r2SCAN gives YMgSn2 (space group I-42m) a magnetic moment per formula unit of 0.00 μB.
HISS predicts that trigonal SrMoF6 (space group P312) has a magnetic moment per formula unit of 2.0 μB.
r2SCAN predicts that tetragonal LaBeSiH (space group P4/nmm) has a magnetic moment of 0.00 μB per formula unit.
vdW-DF2 predicts that cubic GdB6 (space group Pm-3m) (remark: in its own antiferromagnetic order) has a magnetic moment of 0.00 μB per formula unit.